DFT results

Task: estimate the r2SCAN+rVV10 result for rhombohedral Sb4Te2Se in R-3m.
Answer: unit cell volume (hexagonal axes, 42 atoms) 1304 Å³ and volume per atom 31.04 Å³

Q: What does DFT (r2SCAN) give for InNbO3 in R3?
A: The unit cell volume (hexagonal axes, 60 atoms) is 900.0 Å³.

Q: What does DFT (r2SCAN) give for antiperovskite Ca3PbO in Pm-3m?
A: The unit cell volume is 113.1 Å³ and the number of atoms in the cell is 5.

Task: estimate the DFT (PBEsol) result for tetragonal Sc2Pr2BaO7 in I4/mmm.
Answer: unit cell volume (24 atoms) 334.9 Å³

Q: What does SOGGA give for cubic TaLi3S4 in P-43m?
A: The unit cell volume is 216.0 Å³, the number of formula units Z is 1 and the volume per atom is 27.00 Å³.

Task: estimate the PET-OMat-S (machine-learned potential) result for BiCuHf2N4 in Cmcm.
Answer: unit cell volume 429.3 Å³ and number of formula units Z 4

Q: What does DFT (r2SCAN) give for cubic Pd6CaSb in Fm-3m?
A: The unit cell volume (32 atoms) is 526.4 Å³.

Q: What does PET-OMAD-S (machine-learned potential) give for AgInS2 in R-3m?
A: The unit cell volume (hexagonal axes, 12 atoms) is 229.8 Å³.

Task: estimate the PET-OMat-S (machine-learned potential) result for orthorhombic Ce5P4S in Immm.
Answer: unit cell volume 482.0 Å³, number of atoms in the cell 20 and volume per atom 24.10 Å³

Task: estimate the DFT (PBE) result for orthorhombic Ni5Ho8Tm4Sb in Immm.
Answer: unit cell volume 861.8 Å³ and number of formula units Z 2

Q: What does hybrid DFT (HSE06) give for tetragonal Ag2Ca2SeTeF2 in P4mm?
A: The unit cell volume is 158.3 Å³ and the number of formula units Z is 1.

Task: estimate the DFT (PBE) result for tetragonal MoWO6 in P4mm.
Answer: unit cell volume 115.8 Å³ and number of formula units Z 1

Q: What does OFR2 give for cubic Zn2Si in Fm-3m?
A: The unit cell volume is 196.4 Å³ and the number of atoms in the cell is 12.

Q: What does DFT (r2SCAN) give for hexagonal AlNi6Si in P-6m2?
A: The unit cell volume (Z = 1) is 85.36 Å³.

Task: estimate the PET-OMAD-S (machine-learned potential) result for tetragonal InCdScC2 in P-4m2.
Answer: unit cell volume 84.60 Å³ and number of formula units Z 1

Task: estimate the r2SCAN+rVV10 result for orthorhombic SnTb2S5 in Pbam.
Answer: unit cell volume 331.0 Å³ and number of formula units Z 2

Q: What does vdW-DF-cx give for body-centered cubic Au?
A: The unit cell volume is 34.47 Å³, the number of atoms in the cell is 2 and the volume per atom is 17.24 Å³.

Q: What does r2SCAN+rVV10 give for tetragonal Hg4SiO4 in P-421c?
A: The unit cell volume is 328.5 Å³, the number of atoms in the cell is 18 and the volume per atom is 18.25 Å³.

Q: What does hybrid DFT (HSE06) give for hexagonal ScLaO3 in P-6m2?
A: The unit cell volume is 92.62 Å³, the number of atoms in the cell is 5 and the volume per atom is 18.52 Å³.

Q: What does PET-OMat-S (machine-learned potential) give for rhombohedral AlB4Sb5 in R3m?
A: The unit cell volume (hexagonal axes) is 609.4 Å³, the number of atoms in the cell is 30 and the volume per atom is 20.31 Å³.

Q: What does r2SCAN+U give for monoclinic CeTl2KCl6 in P21/c?
A: The unit cell volume (20 atoms) is 659.8 Å³.

Q: What does r2SCAN+rVV10 give for tetragonal BeMgO2 in I-42d?
A: The unit cell volume (Z = 4) is 143.7 Å³ and the volume per atom is 8.980 Å³.

Task: estimate the DFT (r2SCAN) result for orthorhombic Zn2NiSc3 in Cmmm.
Answer: unit cell volume (12 atoms) 209.4 Å³ and volume per atom 17.45 Å³

Q: What does PBEsol+D3 give for MgCdSSe in P3m1?
A: The unit cell volume is 98.87 Å³, the number of formula units Z is 1 and the volume per atom is 24.72 Å³.

Task: estimate the BEEF-vdW result for AlB2-type YB2 in P6/mmm.
Answer: unit cell volume (3 atoms) 36.18 Å³ and volume per atom 12.06 Å³

Q: What does r2SCAN+rVV10 give for Ruddlesden-Popper Sr2SnO4 in I4/mmm?
A: The unit cell volume is 205.8 Å³ and the number of formula units Z is 2.

Q: What does DFT (r2SCAN) give for Sc4Ga3N7 in R3m?
A: The unit cell volume (hexagonal axes, Z = 3) is 441.8 Å³ and the volume per atom is 10.52 Å³.

Q: What does DFT (PBEsol) give for Ca2FeO3 in Immm (remark: not the ground state; doubtful: it relaxed to a cell whose proportions differ from the given one's by over 8%)?
A: The unit cell volume is 145.2 Å³, the number of atoms in the cell is 12 and the volume per atom is 12.10 Å³.

Q: What does DFT (r2SCAN) give for CuAlSi2O6 in C2/c?
A: The unit cell volume (Z = 4) is 398.8 Å³.

Task: estimate the MACE-MPA-0 (machine-learned potential) result for rhombohedral VNiO3 in R-3.
Answer: unit cell volume (hexagonal axes, 30 atoms) 307.6 Å³

Task: estimate the hybrid DFT (HSE06) result for L12-ordered PtFe3.
Answer: unit cell volume 53.99 Å³ and number of formula units Z 1

Q: What does DFT (r2SCAN) give for hexagonal In2SrP2 in P63/mmc?
A: The unit cell volume (10 atoms) is 264.1 Å³.